MgRu<sub>4</sub>Sn<sub>6</sub> (I-42m) | r2SCAN | reflectance at a wavelength of 450 nm: 47 % | reflectance at a wavelength of 550 nm: 41 % | reflectance at a wavelength of 633 nm: 40 % | reflectance at a wavelength of 650 nm: 41 %
Mg<sub>3</sub>Ag<sub>4</sub>Zn<sub>2</sub>In<sub>2</sub> (P-3m1) | r2SCAN | reflectance at a wavelength of 450 nm: 76 % | reflectance at a wavelength of 550 nm: 71 % | reflectance at a wavelength of 633 nm: 69 % | reflectance at a wavelength of 650 nm: 68 %
Ca<sub>2</sub>Pd<sub>2</sub>As (Immm) | r2SCAN | reflectance at a wavelength of 450 nm: 41 % | reflectance at a wavelength of 550 nm: 51 % | reflectance at a wavelength of 633 nm: 52 % | reflectance at a wavelength of 650 nm: 51 %
Y4PtAu3 (Pmm2) | r2SCAN | reflectance at a wavelength of 450 nm: 42 % | reflectance at a wavelength of 550 nm: 54 % | reflectance at a wavelength of 633 nm: 61 % | reflectance at a wavelength of 650 nm: 62 %
Sc<sub>2</sub>Cu<sub>3</sub>Ga (R-3m) | r2SCAN | reflectance at a wavelength of 450 nm: 41 % | reflectance at a wavelength of 550 nm: 54 % | reflectance at a wavelength of 633 nm: 56 % | reflectance at a wavelength of 650 nm: 57 %
ordered CaZn<sub>2</sub>In<sub>1.5</sub>Al<sub>0.5</sub> (P-4m2) | r2SCAN | reflectance at a wavelength of 450 nm: 57 % | reflectance at a wavelength of 550 nm: 60 % | reflectance at a wavelength of 633 nm: 59 % | reflectance at a wavelength of 650 nm: 58 %
SrIrZnGa2 (P4/mmm) | r2SCAN | reflectance at a wavelength of 450 nm: 44 % | reflectance at a wavelength of 550 nm: 41 % | reflectance at a wavelength of 633 nm: 39 % | reflectance at a wavelength of 650 nm: 38 %
SrMgAg<sub>2</sub> (P6<sub>3</sub>/mmc) | r2SCAN | reflectance at a wavelength of 450 nm: 73 % | reflectance at a wavelength of 550 nm: 71 % | reflectance at a wavelength of 633 nm: 74 % | reflectance at a wavelength of 650 nm: 74 %
Sc4HfZn5 (P4/mmm) | r2SCAN | reflectance at a wavelength of 450 nm: 47 % | reflectance at a wavelength of 550 nm: 52 % | reflectance at a wavelength of 633 nm: 51 % | reflectance at a wavelength of 650 nm: 51 %
RhTi<sub>2</sub>Se<sub>4</sub> (C2/m) | r2SCAN | reflectance at a wavelength of 450 nm: 39 % | reflectance at a wavelength of 550 nm: 38 % | reflectance at a wavelength of 633 nm: 46 % | reflectance at a wavelength of 650 nm: 47 %
Mg2Ag3Ga2 (Immm) | r2SCAN | reflectance at a wavelength of 450 nm: 72 % | reflectance at a wavelength of 550 nm: 71 % | reflectance at a wavelength of 633 nm: 75 % | reflectance at a wavelength of 650 nm: 76 %
Ba<sub>2</sub>Pt<sub>2</sub>In (C2/c) | r2SCAN | reflectance at a wavelength of 450 nm: 40 % | reflectance at a wavelength of 550 nm: 53 % | reflectance at a wavelength of 633 nm: 55 % | reflectance at a wavelength of 650 nm: 55 %